orthorhombic Sn2Al2AgLiSe8 (space group Imm2) by DFT-PBEsol -> cell volume 651.4 Å³, number of formula units Z 2
cubic Al2Co3C (space group P4_332) by DFT-PBE -> cell volume 248.6 Å³, number of formula units Z 4
tetragonal CoFe4 (space group I4/m) by DFT-PBE -> cell volume (Z = 2) 115.7 Å³, volume per atom 11.57 Å³
Rb4Br3Cl (space group Im-3m) by r2SCAN+D4 -> cell volume 537.8 Å³, number of formula units Z 2, volume per atom 33.61 Å³
tetragonal PbSe2 (space group I4/mcm) by DFT (LDA) -> cell volume 305.8 Å³, number of formula units Z 4
monoclinic TaFeO4 (space group P2_1/c) by DFT-PBE -> cell volume (12 atoms) 136.7 Å³, volume per atom 11.39 Å³
orthorhombic AlGaPt2Sr2 (space group Ibam) by DFT-r2SCAN -> cell volume 560.2 Å³, number of atoms in the cell 24
cubic Cu8Se3O (space group F-43m) by DFT-HSE06 -> cell volume (48 atoms) 1018 Å³, volume per atom 21.21 Å³